DFT results

Au$_{2}$Mg (No. 139) by r²SCAN → unit cell volume (6 atoms) 105.5 Å³
As$_{2}$BiTl$_{3}$ (No. 156) by r²SCAN → unit cell volume 173.6 Å³, number of atoms in the cell 6
Ge2CO6 (C222) by PET-OMat-S+D3(BJ) (machine-learned potential) → unit cell volume (18 atoms) 237.4 Å³
LiCaPdH3 (P63/m) by r²SCAN → unit cell volume (12 atoms) 151.1 Å³